{"formula": "orthorhombic Au₁₄SnSb", "sg": "Amm2", "xc": "r2SCAN meta-GGA", "energy above the hull (EAH) [meV/atom]": 52, "cohesive energy of the solid [eV atom⁻¹]": 3.33, "total DOS at the Fermi energy [per eV per atom]": 0.31, "band-structure Sommerfeld coefficient γ_band [mJ/(mol K²)]": 11.8, "volumetric mass density [g/cm^3]": 16.1, "ΔH_f (incl. SOC) [eV atom⁻¹]": 0.033}
{"formula": "rhombohedral Ba₃Ni₇B₂", "sg": "R3̄m", "xc": "r2SCAN meta-GGA", "energy above the hull (EAH) [meV/atom]": 144, "cohesive energy of the solid [eV atom⁻¹]": 4.29, "total DOS at the Fermi energy [per eV per atom]": 0.39, "band-structure Sommerfeld coefficient γ_band [mJ/(mol K²)]": 11.2, "volumetric mass density [g/cm^3]": 7.48}
{"formula": "trigonal CaEuCu₂As₂", "sg": "P3̄m1", "xc": "r2SCAN meta-GGA", "energy above the hull (EAH) [meV/atom]": 2, "cohesive energy of the solid [eV atom⁻¹]": 3.93, "total DOS at the Fermi energy [per eV per atom]": 0.17, "band-structure Sommerfeld coefficient γ_band [mJ/(mol K²)]": 2.46, "volumetric mass density [g/cm^3]": 6.35}
{"formula": "orthorhombic Sc₄CoAs", "sg": "Pnma", "xc": "r2SCAN meta-GGA", "energy above the hull (EAH) [meV/atom]": 30, "cohesive energy of the solid [eV atom⁻¹]": 4.57, "total DOS at the Fermi energy [per eV per atom]": 0.45, "band-structure Sommerfeld coefficient γ_band [mJ/(mol K²)]": 6.36, "volumetric mass density [g/cm^3]": 4.47}
{"formula": "NiRhPtZn", "sg": "I-4m2", "xc": "r2SCAN meta-GGA", "energy above the hull (EAH) [meV/atom]": 42, "cohesive energy of the solid [eV atom⁻¹]": 4.60, "total DOS at the Fermi energy [per eV per atom]": 0.48, "band-structure Sommerfeld coefficient γ_band [mJ/(mol K²)]": 4.56, "volumetric mass density [g/cm^3]": 13.2, "ΔH_f (incl. SOC) [eV atom⁻¹]": -0.277}
{"formula": "ZrPtAgIn", "sg": "F-43m", "xc": "r2SCAN meta-GGA", "energy above the hull (EAH) [meV/atom]": 90, "cohesive energy of the solid [eV atom⁻¹]": 4.77, "total DOS at the Fermi energy [per eV per atom]": 0.33, "band-structure Sommerfeld coefficient γ_band [mJ/(mol K²)]": 3.08, "volumetric mass density [g/cm^3]": 11.42, "ΔH_f (incl. SOC) [eV atom⁻¹]": -0.600}
{"formula": "rhombohedral Rb₄PaNp₃Te₈", "sg": "R3̄m", "xc": "r2SCAN+rVV10", "energy above the hull (EAH) [meV/atom]": 9, "cohesive energy of the solid [eV atom⁻¹]": 4.16, "total DOS at the Fermi energy [per eV per atom]": 0.24, "band-structure Sommerfeld coefficient γ_band [mJ/(mol K²)]": 9.0, "volumetric mass density [g/cm^3]": 6.24, "ΔH_f (incl. SOC) [eV atom⁻¹]": -1.308}
{"formula": "Ru2VIn", "sg": "P4/mmm", "xc": "r2SCAN meta-GGA", "energy above the hull (EAH) [meV/atom]": 0.0, "cohesive energy of the solid [eV atom⁻¹]": 5.19, "total DOS at the Fermi energy [per eV per atom]": 0.46, "band-structure Sommerfeld coefficient γ_band [mJ/(mol K²)]": 4.36, "volumetric mass density [g/cm^3]": 10.27}
{"formula": "Ti3IrGa2", "sg": "C2/c", "xc": "r2SCAN meta-GGA", "energy above the hull (EAH) [meV/atom]": 73, "cohesive energy of the solid [eV atom⁻¹]": 5.08, "total DOS at the Fermi energy [per eV per atom]": 0.70, "band-structure Sommerfeld coefficient γ_band [mJ/(mol K²)]": 9.90, "volumetric mass density [g/cm^3]": 8.55, "ΔH_f (incl. SOC) [eV atom⁻¹]": -0.607}
{"formula": "cubic LuNi₄Au", "sg": "F4̄3m", "xc": "r2SCAN meta-GGA", "energy above the hull (EAH) [meV/atom]": 4, "cohesive energy of the solid [eV atom⁻¹]": 4.77, "total DOS at the Fermi energy [per eV per atom]": 0.86, "band-structure Sommerfeld coefficient γ_band [mJ/(mol K²)]": 12.12, "volumetric mass density [g/cm^3]": 12.51, "ΔH_f (incl. SOC) [eV atom⁻¹]": -0.386}
{"formula": "monoclinic NiSiSb", "sg": "P2₁/c", "xc": "r2SCAN meta-GGA", "energy above the hull (EAH) [meV/atom]": 181, "cohesive energy of the solid [eV atom⁻¹]": 4.09, "total DOS at the Fermi energy [per eV per atom]": 0.11, "band-structure Sommerfeld coefficient γ_band [mJ/(mol K²)]": 0.81, "volumetric mass density [g/cm^3]": 6.76, "ΔH_f (incl. SOC) [eV atom⁻¹]": -0.133}
{"formula": "orthorhombic Y₃Ru₂Si₃", "sg": "Cmcm", "xc": "r2SCAN meta-GGA", "energy above the hull (EAH) [meV/atom]": 0.0, "cohesive energy of the solid [eV atom⁻¹]": 5.78, "total DOS at the Fermi energy [per eV per atom]": 0.38, "band-structure Sommerfeld coefficient γ_band [mJ/(mol K²)]": 7.12, "volumetric mass density [g/cm^3]": 5.96}
{"formula": "hexagonal YMn₃Ge₂", "sg": "P6₃/mmc", "xc": "r2SCAN meta-GGA", "energy above the hull (EAH) [meV/atom]": 28, "cohesive energy of the solid [eV atom⁻¹]": 4.06, "total DOS at the Fermi energy [per eV per atom]": 0.51, "band-structure Sommerfeld coefficient γ_band [mJ/(mol K²)]": 7.20, "volumetric mass density [g/cm^3]": 6.25}
{"formula": "monoclinic Tl₂AcS₈", "sg": "C2/m", "xc": "r2SCAN+rVV10", "energy above the hull (EAH) [meV/atom]": 89, "cohesive energy of the solid [eV atom⁻¹]": 3.65, "total DOS at the Fermi energy [per eV per atom]": 0.24, "band-structure Sommerfeld coefficient γ_band [mJ/(mol K²)]": 6.3, "volumetric mass density [g/cm^3]": 5.14, "ΔH_f (incl. SOC) [eV atom⁻¹]": -0.609}
{"formula": "orthorhombic Sc₄SnCBi", "sg": "Cmcm", "xc": "r2SCAN meta-GGA", "energy above the hull (EAH) [meV/atom]": 35, "cohesive energy of the solid [eV atom⁻¹]": 5.03, "total DOS at the Fermi energy [per eV per atom]": 0.71, "band-structure Sommerfeld coefficient γ_band [mJ/(mol K²)]": 11.69, "volumetric mass density [g/cm^3]": 5.73, "ΔH_f (incl. SOC) [eV atom⁻¹]": -0.837}
{"formula": "cubic Ti₃GaN", "sg": "Pm3̄m", "xc": "r2SCAN meta-GGA", "energy above the hull (EAH) [meV/atom]": 111, "cohesive energy of the solid [eV atom⁻¹]": 5.40, "total DOS at the Fermi energy [per eV per atom]": 0.82, "band-structure Sommerfeld coefficient γ_band [mJ/(mol K²)]": 9.70, "volumetric mass density [g/cm^3]": 5.51}
{"formula": "orthorhombic BaCa₇Mg₅", "sg": "Imm2", "xc": "r2SCAN meta-GGA", "energy above the hull (EAH) [meV/atom]": 44, "cohesive energy of the solid [eV atom⁻¹]": 1.97, "total DOS at the Fermi energy [per eV per atom]": 0.92, "band-structure Sommerfeld coefficient γ_band [mJ/(mol K²)]": 28.2, "volumetric mass density [g/cm^3]": 1.91}
{"formula": "orthorhombic ScNi₆Cu₆", "sg": "Immm", "xc": "r2SCAN meta-GGA", "energy above the hull (EAH) [meV/atom]": 63, "cohesive energy of the solid [eV atom⁻¹]": 4.32, "total DOS at the Fermi energy [per eV per atom]": 0.60, "band-structure Sommerfeld coefficient γ_band [mJ/(mol K²)]": 18.3, "volumetric mass density [g/cm^3]": 8.37}
{"formula": "tetragonal FeRh₃Al₂", "sg": "P4/mmm", "xc": "r2SCAN meta-GGA", "energy above the hull (EAH) [meV/atom]": 15, "cohesive energy of the solid [eV atom⁻¹]": 5.55, "total DOS at the Fermi energy [per eV per atom]": 0.32, "band-structure Sommerfeld coefficient γ_band [mJ/(mol K²)]": 4.56, "volumetric mass density [g/cm^3]": 8.73}
{"formula": "rhombohedral Yb₃Ag₂Al₇", "sg": "R3̄m", "xc": "r2SCAN meta-GGA", "energy above the hull (EAH) [meV/atom]": 0.0, "cohesive energy of the solid [eV atom⁻¹]": 3.50, "total DOS at the Fermi energy [per eV per atom]": 0.63, "band-structure Sommerfeld coefficient γ_band [mJ/(mol K²)]": 17.9, "volumetric mass density [g/cm^3]": 6.60, "ΔH_f (incl. SOC) [eV atom⁻¹]": -0.431}
{"formula": "rhombohedral Ba₄Zn₂In", "sg": "R3̄m", "xc": "r2SCAN meta-GGA", "energy above the hull (EAH) [meV/atom]": 73, "cohesive energy of the solid [eV atom⁻¹]": 2.16, "total DOS at the Fermi energy [per eV per atom]": 0.81, "band-structure Sommerfeld coefficient γ_band [mJ/(mol K²)]": 13.30, "volumetric mass density [g/cm^3]": 4.64}
{"formula": "orthorhombic Au₃GaBi₂", "sg": "Imm2", "xc": "r2SCAN meta-GGA", "energy above the hull (EAH) [meV/atom]": 68, "cohesive energy of the solid [eV atom⁻¹]": 2.96, "total DOS at the Fermi energy [per eV per atom]": 0.38, "band-structure Sommerfeld coefficient γ_band [mJ/(mol K²)]": 5.46, "volumetric mass density [g/cm^3]": 13.36, "ΔH_f (incl. SOC) [eV atom⁻¹]": 0.015}
{"formula": "orthorhombic NbNiTe₅", "sg": "Cmcm", "xc": "r2SCAN+rVV10", "energy above the hull (EAH) [meV/atom]": 0.0, "cohesive energy of the solid [eV atom⁻¹]": 3.83, "total DOS at the Fermi energy [per eV per atom]": 0.27, "band-structure Sommerfeld coefficient γ_band [mJ/(mol K²)]": 4.48, "volumetric mass density [g/cm^3]": 7.04, "ΔH_f (incl. SOC) [eV atom⁻¹]": -0.375}
{"formula": "LaSnBi", "sg": "Cmcm", "xc": "r2SCAN+rVV10", "energy above the hull (EAH) [meV/atom]": 5, "cohesive energy of the solid [eV atom⁻¹]": 4.28, "total DOS at the Fermi energy [per eV per atom]": 0.34, "band-structure Sommerfeld coefficient γ_band [mJ/(mol K²)]": 2.40, "volumetric mass density [g/cm^3]": 8.31, "ΔH_f (incl. SOC) [eV atom⁻¹]": -0.867}
{"formula": "trigonal Hg₃PF₆", "sg": "P3̄1m", "xc": "r2SCAN meta-GGA", "energy above the hull (EAH) [meV/atom]": 15, "cohesive energy of the solid [eV atom⁻¹]": 3.00, "total DOS at the Fermi energy [per eV per atom]": 0.09, "band-structure Sommerfeld coefficient γ_band [mJ/(mol K²)]": 2.0, "volumetric mass density [g/cm^3]": 7.68, "ΔH_f (incl. SOC) [eV atom⁻¹]": -1.997}
{"formula": "tetragonal Sc₅Rh₄Si₁₀", "sg": "P4/mbm", "xc": "r2SCAN meta-GGA", "energy above the hull (EAH) [meV/atom]": 32, "cohesive energy of the solid [eV atom⁻¹]": 5.52, "total DOS at the Fermi energy [per eV per atom]": 0.39, "band-structure Sommerfeld coefficient γ_band [mJ/(mol K²)]": 17.5, "volumetric mass density [g/cm^3]": 4.95}
{"formula": "Fe2Ni3Pd4", "sg": "C2/m", "xc": "r2SCAN meta-GGA", "energy above the hull (EAH) [meV/atom]": 95, "cohesive energy of the solid [eV atom⁻¹]": 4.46, "total DOS at the Fermi energy [per eV per atom]": 0.88, "band-structure Sommerfeld coefficient γ_band [mJ/(mol K²)]": 18.63, "volumetric mass density [g/cm^3]": 10.12}
{"formula": "orthorhombic YZr₂Fe", "sg": "Immm", "xc": "r2SCAN meta-GGA", "energy above the hull (EAH) [meV/atom]": 165, "cohesive energy of the solid [eV atom⁻¹]": 4.95, "total DOS at the Fermi energy [per eV per atom]": 0.76, "band-structure Sommerfeld coefficient γ_band [mJ/(mol K²)]": 7.12, "volumetric mass density [g/cm^3]": 6.23}
{"formula": "hexagonal Hf₂NiAs₂", "sg": "P6₃/mmc", "xc": "r2SCAN meta-GGA", "energy above the hull (EAH) [meV/atom]": 11, "cohesive energy of the solid [eV atom⁻¹]": 5.59, "total DOS at the Fermi energy [per eV per atom]": 0.13, "band-structure Sommerfeld coefficient γ_band [mJ/(mol K²)]": 1.50, "volumetric mass density [g/cm^3]": 11.05, "ΔH_f (incl. SOC) [eV atom⁻¹]": -0.968}
{"formula": "orthorhombic Ca₇Sn₃N₂", "sg": "Cmmm", "xc": "r2SCAN meta-GGA", "energy above the hull (EAH) [meV/atom]": 0.0, "cohesive energy of the solid [eV atom⁻¹]": 3.78, "total DOS at the Fermi energy [per eV per atom]": 0.08, "band-structure Sommerfeld coefficient γ_band [mJ/(mol K²)]": 2.2, "volumetric mass density [g/cm^3]": 3.83, "ΔH_f (incl. SOC) [eV atom⁻¹]": -0.953}
{"formula": "tetragonal CrRh₄", "sg": "I4/mmm", "xc": "r2SCAN meta-GGA", "energy above the hull (EAH) [meV/atom]": 45, "cohesive energy of the solid [eV atom⁻¹]": 5.13, "total DOS at the Fermi energy [per eV per atom]": 1.01, "band-structure Sommerfeld coefficient γ_band [mJ/(mol K²)]": 11.95, "volumetric mass density [g/cm^3]": 11.32}
{"formula": "orthorhombic YFeC", "sg": "Imma", "xc": "r2SCAN meta-GGA", "energy above the hull (EAH) [meV/atom]": 124, "cohesive energy of the solid [eV atom⁻¹]": 5.65, "total DOS at the Fermi energy [per eV per atom]": 0.19, "band-structure Sommerfeld coefficient γ_band [mJ/(mol K²)]": 1.35, "volumetric mass density [g/cm^3]": 5.47}